At the PBEsol level, Ba4LiZn [P4/mmm] shows a cell volume (Z = 1) of 255.6 Å³. At the r²SCAN+rVV10 level, Na2Tl2SiSe4 [P21212, no. 18] shows a cell volume (18 atoms) of 514.3 Å³ and a volume per atom of 28.57 Å³. According to r2SCAN, Pd3Al [Fm-3m, no. 225] has a cell volume (16 atoms) of 234.2 Å³. According to PET-OMat-S (machine-learned potential), Ge7SSe3Te3 [Cm, no. 8] has a cell volume (28 atoms) of 713.3 Å³. According to r²SCAN+rVV10, Mo2SSe3 [Cm, no. 8] has a cell volume (24 atoms) of 500.6 Å³. At the r2SCAN level, Zr4GeN2 [Cmcm, no. 63] shows a cell volume (Z = 4) of 436.0 Å³ and a volume per atom of 15.57 Å³. According to r2SCAN, Pt2GeSi [Pmn21, no. 31] has a cell volume of 126.0 Å³ and a number of atoms in the cell of 8. At the r2SCAN level, GaAl3N4 [I-42m, no. 121] shows a cell volume (16 atoms) of 170.5 Å³ and a volume per atom of 10.66 Å³. According to PBEsol, LiPdGa2 [Fm-3m, no. 225] has a cell volume (Z = 4) of 225.1 Å³. At the LDA level, BaLu2S4 [Fd-3m, no. 227] shows a cell volume of 1515 Å³ and a number of formula units Z of 8. According to r2SCAN, MgFe2O3 [Immm, no. 71] has a cell volume (Z = 2) of 114.2 Å³. At the PBEsol level, Ta2Zn4N [P3] shows a cell volume of 855.5 Å³ and a number of formula units Z of 9. According to r2SCAN, AuGa8 [R-3m, no. 166] has a cell volume (hexagonal axes) of 499.0 Å³ and a number of formula units Z of 3. At the MACE-MPA-0 (machine-learned potential) level, In4O4SeTe [C2/m, no. 12] shows a cell volume of 390.6 Å³ and a number of atoms in the cell of 20. According to LDA, HfTi3S8 [R-3m, no. 166] has a cell volume (hexagonal axes) of 674.6 Å³ and a number of formula units Z of 3. According to MS0, AgSc2AsSe2 [I-4m2, no. 119] has a cell volume of 337.2 Å³ and a number of atoms in the cell of 12. At the rev-vdW-DF2 level, WSn [I4/mmm] shows a cell volume of 171.0 Å³ and a number of formula units Z of 4. At the r²SCAN+U level, Ni2Mn3O8 [C2/m, no. 12] shows a cell volume of 259.0 Å³, a number of formula units Z of 2 and a volume per atom of 9.960 Å³. At the PBEsol level, NiO [P42/mmc] shows a cell volume (4 atoms) of 38.40 Å³ and a volume per atom of 9.600 Å³. According to optPBE-vdW, SrFeN2 [Cmce, no. 64] has a cell volume (32 atoms) of 454.7 Å³ and a volume per atom of 14.21 Å³. According to MACE-MPA-0 (machine-learned potential), WHfO4 [P-421m, no. 113] (remark: doubtful: it relaxed to a cell whose proportions differ from the given one's by over 8%) has a cell volume of 150.5 Å³ and a number of atoms in the cell of 12. According to PET-OMAD-S (machine-learned potential), Ag4Hg2Sn2SeS3Te4 [Cm, no. 8] has a cell volume of 915.6 Å³, a number of atoms in the cell of 32 and a volume per atom of 28.61 Å³. According to GAM, Rb2NiH4 [I4/mmm, no. 139] has a cell volume (Z = 2) of 294.0 Å³. At the HSE06 level, Ba5SrO6 [C2/m, no. 12] shows a cell volume (24 atoms) of 491.5 Å³.